Simulation summary

Crystal & Symmetry & Theory & Density ρ [g/cm^3] & E$_{coh}$ [eV/atom] & Fermi-level density of states [per eV per atom] & expt. \\
\hline
orthorhombic copper(II) telluride (CuTe) & Cmcm & r²SCAN & 6.42 & 3.12 & 0.34 & CuTe (Pmmn): cohesive energy 3 eV per atom (heats of formation); CuTe (vulcanite, Pmmn): density 7.1 g/cm³ (calculated from X-ray cell) \\